First-principles data

We ran HSE06 hybrid DFT on α-Al2O3 and found that its total magnetic moment per atom is 0.00 μB per atom.